{"formula": "α-Ta2C", "case": "-1.2% biaxial strain in the (0001) plane", "xc": "r2SCAN meta-GGA", "frequency of the lowest Γ-point optical mode (negative values denote imaginary frequencies) [cm^-1]": 124.2, "e-ph resistivity at 300 K (I ∥ ab) [micro-ohm cm]": 14.90, "e-ph resistivity at 300 K (I ∥ c) [micro-ohm cm]": 12.26, "λ_ep": 0.193, "average distance an electron travels between collisions at 300 K [nm]": 18.24, "lab value": "unstrained Ta2C (P-3m1): resistivity 49 μΩ cm (293 K)"}
{"formula": "ordered In0.5Al0.5N", "sg": "R-3m, rhombohedral", "case": "on the lattice of ScAlN2", "xc": "PET-OMAD-S (machine-learned potential)", "Voigt–Reuss–Hill shear modulus [GPa]": 161.9, "polycrystalline Young's modulus (Hill) [GPa]": 412.1, "C11 [GPa]": 521.7, "C12 [GPa]": 223.7, "C13 [GPa]": 154.1, "C33 [GPa]": 614.3}
{"formula": "Al3 As4 Sb1", "sg": "P-43m, cubic", "xc": "DFT (PBEsol)", "crystallographic density D_x [g/cm³]": 4.156, "mean NN distance [angstrom]": 2.508, "lattice parameter a [angstrom]": 5.855, "average nearest-neighbor distance at the 4-coordinate Sb site [angstrom]": 2.738}
{"formula": "O6 Sr1 Te1 Ti1", "sg": "P312, trigonal", "xc": "r2SCANh", "computed E_gap [eV]": 4.1}
{"formula": "TiTaC", "sg": "R3m", "xc": "DFT (PBEsol)", "ΔH_f [eV atom⁻¹]": -0.6}
{"formula": "Ag2 Mo1 O4", "sg": "Fddd, orthorhombic", "xc": "DFT (PBE)", "crystallographic density D_x [g/cm³]": 4.92, "E_compound − E_competing phases [meV atom⁻¹]": -25, "cohesive energy per atom [eV atom⁻¹]": 4.60, "lab value": "Ag2 Mo1 O4 (Fd-3m): density 6.18 g/cm³"}
{"formula": "Ba2 Ge1", "sg": "Pnma, orthorhombic", "xc": "r2SCAN meta-GGA", "ΔH_f [eV atom⁻¹]": -0.6}
{"formula": "Al1 Ru1 U1", "sg": "P-62m, hexagonal", "xc": "r2SCAN meta-GGA", "largest local moment [μB]": 1.90, "Fermi-level spin polarization magnitude [%]": 16}
{"formula": "Fe4 Mn1 Ta1", "sg": "F-43m, cubic", "xc": "r2SCAN meta-GGA", "crystallographic density D_x [g/cm³]": 9.79, "cohesive energy per atom [eV atom⁻¹]": 5.08, "N(E_F) [per eV per atom]": 0.439}
{"formula": "RbIrP", "sg": "P4/nmm", "xc": "vdW-DF3-opt2", "computed E_gap [eV]": 0.0}
{"formula": "K1 O3 Ta1", "sg": "Pm-3m, cubic", "case": "-3.6% biaxial strain in the (001) plane", "xc": "DFT (PBE)", "computed E_gap [eV]": 2.1, "lab value": "K1 O3 Ta1 (Pm-3m): band gap 3.6 eV (n-type)"}
{"formula": "double perovskite Bi2FeCrO6", "xc": "r2SCAN+rVV10", "crystallographic density D_x [g/cm³]": 8.59, "E_compound − E_competing phases [meV atom⁻¹]": 13, "cohesive energy per atom [eV atom⁻¹]": 4.80}
{"formula": "PbSn2O6", "sg": "P42/mnm", "case": "(100) surface", "xc": "r2SCAN+rVV10", "γ_surf [J/m2]": 1.5}
{"formula": "Ce3 O8 Th1", "sg": "Cmmm, orthorhombic", "xc": "r2SCAN meta-GGA", "crystallographic density D_x [g/cm³]": 7.87, "E_compound − E_competing phases [meV atom⁻¹]": 7, "cohesive energy per atom [eV atom⁻¹]": 7.21}
{"formula": "3C-SiC", "sg": "F-43m", "case": "+1% uniaxial strain along [110]", "xc": "WC", "hole conductivity effective mass (directional harmonic mean) [m₀]": 0.493, "lab value": "unstrained SiC (3C, F-43m): hole mass 0.45 m_e"}
{"formula": "C2 Ta1 V2", "sg": "Pbcn, orthorhombic", "xc": "a learned potential, on a structure that the potential relaxed and DFT didn't", "V_MLIP (MLIP-relaxed geometry, not DFT-relaxed) [Å³ per atom]": 11.17, "E_f (MLIP energy and geometry, not DFT-relaxed) [eV atom⁻¹]": -0.566, "MLIP energy above competing phases (MLIP-relaxed structure, no DFT relaxation) [meV atom⁻¹]": 48}